crystal  symmetry  system  theory  remark  result
BaICl  Pnma  -  r2SCAN+rVV10 shifted to the HSE06 gap  -  direct absorption onset at α = 1 μm⁻¹ 5.28 eV; computed absorption edge offset above Eg 0.64 eV; direct absorption onset at α = 10 μm⁻¹ 5.86 eV; direct-transition absorption coefficient α(589 nm) 0.00 per μm; theoretical maximum power conversion efficiency of a 0.5 μm thick solar cell from direct absorption 0.0 %
PdHg(110) [P4/mmm]/Te₂O₅(001) [P2₁] interface  -  -  r2SCAN+rVV10  -  shortest nearest-neighbor distance across the interface 2.28 Å; dipole potential step across the interface -0.654 eV
Rb3LiCr2O8  P-3m1  -  HSE06  -  computed VBM–CBM gap 4.47 eV
FeNi14As  P4/mmm  -  r2SCAN + SOC  -  spin magnetisation 0.81 T
KRb₃Na₂Ir₂Br₁₂  Cm, no. 8  -  LDA  doubtful: it includes the strain energy of another functional's geometry  E_form -1.51 eV/atom
CaHfO3  Cmcm  -  HSE06+BSE  -  ground-state direct-exciton binding energy 0.549 eV; refractive index at 589 nm including excitonic effects 2.045
Sc₂TiMnRh₂  P3̄m1, no. 164  double counting: fixed, bands: r2scan, kelvin: 600  r2SCAN+DMFT at 600 K with a fixed double counting  -  magnetic-ion share of the DMFT DOS at the gap edge where that share is smaller (0 if gapless or if a wide band sets the gap) 0.00 %
Y₅Pd₂Al₄  Pbam, no. 55  -  r2SCAN  -  computed VBM–CBM gap 0.00 eV
RuCo₄Ni₃  Pmm2, no. 25  -  PET-OMat-S (machine-learned potential)  -  volume 11.2 A^3/atom
KBiW2O8  I-4  on the lattice of AgBiW2O8  HSE06  -  computed min. direct gap 4.705 eV
RaAg₂SiS₄  I222, no. 23  -  PBEsol  -  CBM effective mass 0.25 m₀
MnThSe₃  Cmcm, no. 63  -  HSE06  -  electronic part of the relative permittivity (εel) 8.57; optical refractive index 2.93; birefringence Δn 0.126; sub-gap reflectivity R 0.241; αel 20.6 Å³ per formula unit
Ag₃HBr₄  P2₁, no. 4  -  r2SCAN+rVV10  -  nearest-neighbour H–Br distance 1.49 Å; nearest-neighbour Ag–Br distance 2.60 Å
Fe₂GeS₄  P4̄2m, no. 111  -  r2SCAN  -  modulus of rigidity (G) 30 GPa; elastic modulus 74 GPa
Sc₂GeS  R3̄m, no. 166  (101̄4) slab, Sc₂GeS-terminated, with Sc₂GeS beneath  r2SCAN  -  mean of the two principal surface stresses (tension positive) 1.8 N/m
CuZnF₄  C2/c, no. 15  (110) slab, F-terminated, with half a plane of Cu and F beneath, from the bulk band edges  r2SCAN  -  surface ionization energy 7.46 eV
HfNi2Sn2  P4/nmm  -  r2SCAN  -  CIELAB lightness L* 79; colour parameter a* -2; color parameter b* 5; C* value in CIELAB color space 5
B2 VTc  -  -  r2SCAN  -  density of states at the Fermi level 0.32 per eV per atom
ZnHfO3  R-3c  -  r2SCAN  -  modulus of rigidity (G) 90 GPa; elastic modulus 234 GPa
Mg₃TaIr₄  P4/mmm, no. 123  neutral Mg antisite on the Ta site (Mg_Ta), simulation box of 32 atoms  OFR2  -  mean density of states in a window of roughly ±0.4 eV centred on EF 0.365 states/eV per atom
SrCuZnGe₂  I4̄m2, no. 119  -  PBEsol  -  K0 74 GPa
Mg8Ir2Pt  Immm  -  r2SCAN  -  ρ × λ (worst axis) 18.5 ×10⁻¹⁶ Ω m²
MnMoO₄  I4₁md, no. 109  -  r2SCAN+U  -  energy of the lowest non-altermagnetic order relative to the lowest altermagnetic order -99.0 meV per magnetic atom
POF  Pna2₁, no. 33  -  G0W0+BSE  -  ground-state direct-exciton binding energy 1.212 eV; lowest bright exciton energy 5.026 eV; refractive index at 589 nm including excitonic effects 1.691